- MnW4 in I4/m: r2SCAN + SOC local orbital moment on Mn for spin quantisation along the c axis 0.078 Bohr magnetons, mL(Mn) with spins along the a direction 0.093 Bohr magnetons
- CoFe3V in P21/m: r2SCAN + SOC V orbital magnetic moment (spin quantization axis along b) -0.025 Bohr magnetons, Co orbital magnetic moment (spin quantization axis along b) 0.063 Bohr magnetons
- Ag2CuSe2O6 in C2/m: r2SCAN + SOC orbital magnetic moment of copper with spins along [1 0 0.79] 0.024 Bohr magnetons, Cu orbital magnetic moment (spin quantization axis along b) 0.025 Bohr magnetons
- AuPtFe2 in Pmmm: r2SCAN + SOC Au orbital magnetic moment (spin quantization axis along b) 0.031 Bohr magnetons, local orbital moment on Au for spin quantisation along the c axis 0.039 Bohr magnetons
- ZnRuCoY2 in Imm2: r2SCAN + SOC mL(Co) with spins along the a direction 0.082 Bohr magnetons, Co orbital magnetic moment (spin quantization axis along b) 0.081 Bohr magnetons
- AlCrRh2 in Fm-3m: r2SCAN + SOC orbital magnetic moment of rhodium with spins along [0.49 0.49 1] -0.004 Bohr magnetons, Rh orbital moment for magnetization along [1 −1 0] -0.004 Bohr magnetons
- Mo2VInO8 in P-3m1: r2SCAN + SOC mL(V) with spins along the a direction -0.050 Bohr magnetons
- Ca3Co4Sn4 in I-43m: r2SCAN + SOC mL(Co) with spins along the a direction 0.079 Bohr magnetons
- Ga2Ru4FeSc in P4/mmm: r2SCAN + SOC local orbital moment on Fe for spin quantisation along the c axis 0.052 Bohr magnetons
- CoNi3Rh2 in C2/m: r2SCAN + SOC Co orbital moment for magnetization along [401] 0.098 Bohr magnetons
- WZn2AgO6 in C2/m: r2SCAN + SOC orbital magnetic moment of silver with spins along [−0.01 1 0.02] 0.032 Bohr magnetons, orbital magnetic moment of silver with spins along [−0.48 −0.05 1] 0.034 Bohr magnetons
- RhFe2Hf3 in P4/mmm: r2SCAN + SOC local orbital moment on Fe for spin quantisation along the c axis 0.026 Bohr magnetons, local orbital moment on Rh for spin quantisation along the c axis 0.006 Bohr magnetons, mL(Rh) with spins along the a direction -0.006 Bohr magnetons
- NiCr3V4 in Pmmm: r2SCAN + SOC local orbital moment on Ni for spin quantisation along the c axis 0.019 Bohr magnetons
- CoFeB in Fmmm: r2SCAN + SOC mL(Co) with spins along the a direction 0.051 Bohr magnetons, local orbital moment on Co for spin quantisation along the c axis 0.040 Bohr magnetons